| Compound | Symmetry | Case | Theory | Remark | Result |
|---|---|---|---|---|---|
| Rh2Zn4GeSi | P-6m2 | - | r²SCAN | - | Fermi-level DOS projected onto Rh 4d orbitals (per eV per Rh atom) 0.22; Fermi-level DOS projected onto Zn 3d orbitals (per eV per Zn atom) 0.007; Fermi-level DOS projected onto Ge 4s orbitals (per eV per Ge atom) 0.038; Fermi-level DOS projected onto Ge 4p orbitals (per eV per Ge atom) 0.29; Fermi-level DOS projected onto Si 3p orbitals (per eV per Si atom) 0.27 |
| NiAl(110) on CaF2(111) (fluorite structure) | - | - | r2SCAN+rVV10 | this method failed a lab check: a work of adhesion's change between two substrates | separation work 0.430 J/m2; W_adh (upper limit 2 × metal surface energy) 0.434 J/m2; wetting angle 142 deg |
| Sr2SnO4 | Cmce | -3% biaxial strain in the (100) plane | HSE | - | a 5.859 angstrom; length of lattice vector b 12.10 angstrom; c-axis length 5.641 angstrom; theoretical density 5.945 g/cm^3; average nearest-neighbor distance ⟨dNN⟩ 2.108 angstrom; shortest center-to-vertex distance in the O coordination polyhedron 2.012 angstrom |
| MgV2S6 | C2/m | - | GGA-PBEsol | without LO-TO splitting | highest Γ-point phonon frequency 536 1/cm |
| MgNi2Bi4 | Cmcm | - | r2SCAN+rVV10 | - | Re(ε) at 633 nm 2.3; imaginary dielectric function ε2(633 nm) 19 |
| C19H20INO3 | P1 | - | r2SCAN+rVV10 | - | modulus of rigidity (G) 5.5 GPa; modulus of elasticity 14.4 GPa; Poisson ratio (ν) 0.32; theoretical density 1.70 g/cm^3; bulk modulus B 10.7 GPa; universal anisotropy index A^U 13 |
| Fm-3m BaO(100) on P21/m PbTi3O7(001) | - | - | r2SCAN+rVV10 | - | ideal work of separation (W_sep) 1.82 J/m2; shortest film–substrate distance 1.78 angstrom; interfacial dipole shift -2.86 eV |
| PdAs2O6 | P-31m | - | r²SCAN | - | rms vibrational amplitude of palladium along a single axis at T = 0 K 0.033 angstrom; rms vibrational amplitude of arsenic along a single axis at T = 0 K 0.032 angstrom; rms vibrational amplitude of oxygen along a single axis at T = 0 K 0.050 angstrom |
| MgVNi6 | P4/mmm | - | r²SCAN | - | ρ × λ (worst axis) 26.2 ×10⁻¹⁶ Ω m²; degree of transport spin polarisation -18 % |
| Sc2CoSi2 | Pbam | - | r²SCAN | - | occupation n_3d per Sc atom 2.0; centroid of the occupied Sc 3d PDOS (EF = 0) -1.89 eV; occupation n_3d per Co atom 7.9; centroid of the occupied Co 3d PDOS (EF = 0) -1.78 eV; occupation n_3p per Si atom 3.1; centroid of the occupied Si 3p PDOS (EF = 0) -3.18 eV |
| RbGeCl3 | P21/m | hole-type charge carriers | HSE06+SOC | - | thermoelectric power (TEP) at room temperature with doping of 1e+18 per cubic centimetre 701 uV/K; thermoelectric power (TEP) at room temperature with doping of 1e+19 per cubic centimetre 503 uV/K; thermoelectric power (TEP) at room temperature with doping of 1e+20 per cubic centimetre 306 uV/K; thermoelectric power (TEP) at room temperature with doping of 1e+21 per cubic centimetre 116 uV/K |
| BaSrScO4 | I4mm | - | r²SCAN | - | average volume per atom 15.8 Å^3/atom |
| Pb2ScTaO6 | P4/mmm | - | GGA-PBEsol | doubtful | effective mass of electrons 0.44 m_e |
| CuScO2(10-10)/CuRhO2(10-11) interface, fit 2 | - | - | r2SCAN+rVV10 with HSE06 band edges | - | valence band offset Ev(CuScO2) − Ev(CuRhO2) -0.204 eV; conduction band offset Ec(CuScO2) − Ec(CuRhO2) 1.16 eV |
| anti-NiAs-type NbN | - | [0001]–[1-100] shear strain: +1.12% | BLYP | - | mean density of states in a window of roughly ±0.2 eV centred on EF 0.220 states/eV per atom; average vF 4.100 10⁵ m/s; total energy per atom referenced to zero strain 0.735 meV per atom; shear stress τ 1.891 GPa |
| PdZn5 | Pmmn | - | r²SCAN | - | ρ × λ (worst axis) 10.9 ×10⁻¹⁶ Ω m² |
| MgPbSnTe3 | P3m1 | +3% strain along the [0001] axis, no transverse cell relaxation | GGA-PBEsol | - | total energy per atom referenced to zero strain 5.691 meV per atom; uniaxial stress (tension positive) 2.017 GPa |
| LaScAl6 | P-6m2 | - | r²SCAN | - | volume-specific absorption cross-section σ_abs/V of a small sphere in H₂O (400–700 nm) 10 μm²/μm³; volume-specific absorption cross-section σ_abs/V of a small sphere in H₂O (700–1350 nm) 3.6 μm²/μm³ |
| GdErB3C2 | Pmmm | superlattice period 2 + 2 | SevenNet-0 (machine-learned potential) | - | bulk modulus B 115 GPa |
| MnPS3 | P-31m | - | HSE | - | ε_inf 5.41; RI 2.33; birefringence magnitude 0.464; reflectivity below the band gap 0.159; electronic polarizability αe 14.5 Å³ per formula unit |
| Ba16Nb5N19 | P-1 | - | r²SCAN | - | stiffness matrix element C24 -5.3 GPa; stiffness matrix element C25 2.1 GPa; stiffness matrix element C26 1.9 GPa; stiffness matrix element C34 8.8 GPa; stiffness matrix element C35 -6.5 GPa; stiffness matrix element C36 1.8 GPa |
| BaAu2Bi4 | Cmmm | - | r2SCAN+rVV10 | - | theoretical bandgap 0.00 eV |
| Ca2ScSbO6 | P4/mmm | - | GGA-PBEsol | doubtful: two programs disagree under PBEsol | hole eff. mass (directional harmonic avg.) 0.751 m_e |
| CaCu2SiTe4 | I-42m | - | HSEsol | - | theoretical Eg (direct) 2.246 eV; hole eff. mass (directional harmonic avg.) 0.461 m_e |
| In7GaSe8 | Cm | two-dimensional (2D) nanosheet, thickness 1 layer | r2SCAN+D3(BJ) | - | cleaving energy 0.27 J/m2 |
| TaNi2Al3 | P4/mmm | (110)-oriented surface, 6.1 Å thick | HISS+SOC | - | work function Φ 4.64 eV |
| Nb6RhSb | Pm-3 | - | r²SCAN | - | μ_0M_s 0.075 T; spin polarization ratio at the Fermi level 11 % |
| PrIr3B2 | P6/mmm | - | r²SCAN | - | asymmetry parameter of the electric field gradient at B 0.00 |
| ScTiAs | I4/mmm | - | r²SCAN | - | Ti quadrupolar coupling constant CQ (absolute value) 12.7 MHz; max. NQR freq. (Ti) 2.67 MHz; main component Vzz of the EFG tensor at As 2.30 ×10²¹ V/m²; asymmetry parameter of the electric field gradient at As 0.04; As quadrupolar coupling constant CQ (absolute value) 17.3 MHz; max. NQR freq. (As) 8.66 MHz |
| Ti4NbNi | P4/mmm | - | r²SCAN | - | stiffness matrix element C11 218 GPa; stiffness matrix element C12 84.6 GPa; stiffness matrix element C13 129 GPa; stiffness matrix element C33 140 GPa; stiffness matrix element C44 61.2 GPa; stiffness matrix element C66 26.2 GPa |
| C14H10CdN12S2 | C2/c | - | r2SCAN+rVV10 | - | theoretical minimum direct energy gap 2.86 eV |
| Mg4TeS3 | P-43m | - | GGA-PBEsol | doubtful | hole eff. mass (directional harmonic avg.) 0.714 m_e |